DFT results

At the BEEF-vdW level, C17H15NO4 (P1, triclinic) (remark: doubtful: the cell isn't fully relaxed) shows a cell volume (37 atoms) of 384.6 Å³. At the r2SCAN level, VMnFeAl (F-43m, cubic) shows a cell volume of 213.3 Å³ and a number of formula units Z of 4. According to PBEsol, NiTi2 (Fm-3m, cubic) has a cell volume (12 atoms) of 191.6 Å³ and a volume per atom of 15.97 Å³. According to r2SCAN, cubic potassium perchlorate (F-43m, cubic) has a cell volume of 415.2 Å³ and a number of atoms in the cell of 24.